When SSeSn2 (P4/mmm, no. 123) is calculated with PET-OMAD-S (machine-learned potential), the volume of the conventional unit cell is 100.0 Å³ and the number of atoms in the cell is 4.
We ran r2SCAN on C3Yb2 (I-43d, no. 220) and found that its unit cell volume is 542.0 Å³ and its number of formula units Z is 8.
When Bi4ClNO4 (C2/m, no. 12) is calculated with SevenNet-0 (machine-learned potential), the unit cell volume (20 atoms) is 378.9 Å³.
We ran PBE+U on cubic NiS2 and found that its conventional cell volume is 198.2 Å³ and its number of formula units Z is 4.
We ran MEAM (force field) on FePt5 (P-62m, no. 189) and found that its unit cell volume (Z = 1) is 87.20 Å³.
When Ni5Al6 (Immm) is calculated with HSE06, the cell volume is 275.5 Å³ and the number of atoms in the cell is 22.
We ran PET-MAD-S 1.6 (machine-learned potential) on KVBr6 (F-43m) and found that its conventional cell volume is 1039 Å³ and its number of atoms in the cell is 32.
When LaPd5 (P6/mmm, no. 191) is calculated with r2SCAN, the conventional cell volume is 110.8 Å³ and the number of formula units Z is 1.
When AsSi (P63/mmc, no. 194) is calculated with r2SCAN, the conventional cell volume is 191.5 Å³, the number of formula units Z is 4 and the volume per atom is 23.94 Å³.
When Au2Cs3I (P4/mmm, no. 123) is calculated with MS-PBEl, the unit cell volume is 288.2 Å³ and the number of formula units Z is 1.
When As2GaIn2Sb (P3m1, no. 156) is calculated with MACE-MPA-0 (machine-learned potential), the cell volume is 179.7 Å³ and the number of atoms in the cell is 6.
We ran r2SCAN+rVV10 on NiRb2S4Ta (C2/c, no. 15) and found that its unit cell volume (32 atoms) is 871.4 Å³ and its volume per atom is 27.23 Å³.
We ran PET-MAD-S 1.6 (machine-learned potential) on AlInNSb (Cm, no. 8) (remark: doubtful: it relaxed to a cell whose proportions differ from the given one's by over 8%) and found that its cell volume is 155.5 Å³ and its number of atoms in the cell is 8.
When Mo4N4Zr (I4/m, no. 87) is calculated with r2SCAN, the unit cell volume is 200.3 Å³, the number of atoms in the cell is 18 and the volume per atom is 11.13 Å³.
When cubic CsPbBr3 (Pm-3m) is calculated with SCAN, the volume of the conventional unit cell is 207.3 Å³ and the number of atoms in the cell is 5.
When CdO2Sn (P4mm, no. 99) is calculated with rev-vdW-DF2, the cell volume is 273.1 Å³ and the number of formula units Z is 4.
We ran PET-OMAD-S (machine-learned potential) on chalcopyrite CdSnP2 (I-42d) and found that its conventional cell volume is 400.8 Å³ and its number of atoms in the cell is 16.
When Ag2BaGeS2Te2 (C2, no. 5) is calculated with PBEsol, the unit-cell volume (16 atoms) is 427.8 Å³.
We ran PBEsol on K3BiO4 (P-1) and found that its unit cell volume is 301.6 Å³ and its number of formula units Z is 2.
We ran r2SCAN+U on Mg24Zn4PdV3O32 (I4/mmm) and found that its unit-cell volume (Z = 2) is 1225 Å³ and its volume per atom is 9.570 Å³.
When Zn2Ge3 (C2/m) is calculated with PET-OMat-S (machine-learned potential), the unit cell volume is 184.3 Å³ and the number of formula units Z is 2.
We ran PET-OMat-S (machine-learned potential) on Al2LaSc (P4/mmm, no. 123) and found that its unit-cell volume (4 atoms) is 92.76 Å³.
We ran r2SCAN on EuBN (Cmcm) and found that its volume of the unit cell is 159.0 Å³ and its number of atoms in the cell is 12.
When Cd2InPd (F-43m, no. 216) is calculated with MACE-MPA-0 (machine-learned potential), the volume of the conventional unit cell is 318.1 Å³ and the number of formula units Z is 4.
When blue gold (AuIn2) is calculated with PBE+D3, the unit cell volume (12 atoms) is 287.0 Å³.
We ran r2SCAN on CaMgAs (P4/nmm) and found that its volume of the unit cell is 138.2 Å³, its number of formula units Z is 2 and its volume per atom is 23.04 Å³.
We ran r2SCAN+rVV10 on BiPdTe (P213, no. 198) and found that its volume of the conventional unit cell is 300.2 Å³ and its number of atoms in the cell is 12.
We ran PET-OMat-S+D3(BJ) (machine-learned potential) on HgCdTe2 (Cm) and found that its unit cell volume is 559.5 Å³, its number of formula units Z is 4 and its volume per atom is 34.97 Å³.
When GaLiSrZn2 (Imm2, no. 44) is calculated with PBEsol, the volume of the conventional unit cell (Z = 2) is 205.3 Å³ and the volume per atom is 20.53 Å³.
When LiAg2NiSbO5 (C2/m) is calculated with r2SCAN+U, the unit cell volume is 509.2 Å³, the number of formula units Z is 4 and the volume per atom is 12.73 Å³.
We ran r2SCAN on B2CoNb2 (Immm, no. 71) and found that its unit cell volume is 110.7 Å³ and its number of formula units Z is 2.
We ran PET-MAD-S 1.6 (machine-learned potential) on ScOBr (P4/nmm) and found that its unit cell volume is 113.0 Å³ and its number of formula units Z is 2.